| compound | symmetry | system | functional | remark | formation enthalpy [eV atom⁻¹] | experiment |
|---|---|---|---|---|---|---|
| AlPd$_6$Pt | P4/mmm | - | r²SCAN | - | -0.3 | - |
| Nb4CrCN4 | I4mm | - | SevenNet-l3i5 (machine-learned potential) | - | -0.7 | - |
| AuBr$_3$I$_4$Rb$_8$ | R$\bar{3}$m | - | r²SCAN+rVV10 | - | -1.6 | - |
| LaMgRh$_4$ | F$\bar{4}$3m | - | PET-OMAD-S (machine-learned potential) | - | -0.4 | - |
| PtSe$_6$TiV | Cm | - | rev-vdW-DF2 | - | -0.7 | - |
| Hf$_2$S$_4$Se$_4$TiZr | C2/m | - | MS1 | doubtful: it includes the strain energy of another functional's geometry | -1.4 | - |
| Na2AuBi3ZrS8 | C2/m | - | PBEsol | - | -0.7 | - |
| Rb2Np2S5 | Cmce | - | r²SCAN+rVV10 | - | -1.7 | - |
| ZnWN2 | P63/mmc | - | MACE-MPA-0 (machine-learned potential) | doubtful: it relaxed to a cell whose proportions differ from the given one's by over 8% | -0.2 | - |
| Li2Zr3N4 | P3m1 | - | PBEsol | - | -1.5 | - |
| NSc$_2$ | R$\bar{3}$m | - | r²SCAN | - | -1.4 | - |
| BaMnO$_6$W | P312 | - | r²SCAN+U | - | -2.5 | - |
| Al$_3$ClGe$_3$Na$_4$O$_{12}$ sodalite | - | - | r²SCAN | - | -2.4 | - |
| Ca$_5$In$_2$P$_6$ | Pbam | - | r²SCAN | - | -1.1 | - |
| double perovskite Ca$_3$O$_6$Te | - | - | r²SCAN | - | -2.6 | - |
| rhombohedral Br$_3$Cr | - | - | vdW-DF2 | - | -0.9 | formation enthalpy -427 kJ/mol (298 K) |
| Ba2NpSnS6 | P21/c | - | r²SCAN+rVV10 | - | -1.7 | - |
| AgCr$_4$Te$_8$Zn | F$\bar{4}$3m | - | r²SCAN+rVV10 | - | -0.4 | - |
| NbOCl2 | C2/m | - | rev-vdW-DF2 | - | -2.0 | NbOCl2 (C2): formation enthalpy -185.1 kcal/mol (298 K) |
| V3Cr5 | P4/mmm | - | RPA@r²SCAN | - | -0.1 | - |
| Ca5Ag2Sn5 | C2/m | - | r²SCAN | - | -0.6 | - |
| CuGe$_2$O$_5$ | Pmc2$_1$ | - | HSE06 | - | -1.4 | - |
| BaZr$_{0.75}$Bi$_{0.25}$O$_3$ | Pm$\bar{3}$m | chemically disordered alloy | r²SCAN | - | -3.2 | - |
| ScMoSbO6 | Pc | - | r²SCAN+rVV10 | - | -2.4 | - |
| Ag$_5$Al$_4$ | C2/m | - | r²SCAN | - | 0.0 | - |
| Al$_{20}$LaTi$_2$ | Fd$\bar{3}$m | - | MS2 | - | -0.3 | - |
| LaNi2NO5 | P1 | - | r²SCAN+U | - | -1.7 | - |
| GeS$_3$Sr | C2/m | - | r²SCAN+rVV10 | - | -1.2 | - |
| La$_5$Ni$_{11}$ | R3m | - | r²SCAN | - | -0.2 | - |
| BaBi$_2$PtRh | P2$_1$/m | - | r²SCAN+rVV10 | - | -0.6 | - |
| PTeY$_2$ | R3m | - | r²SCAN+SOC | - | -1.8 | - |
| C$_2$Ta$_3$ | R$\bar{3}$m | - | r²SCAN | - | -0.7 | - |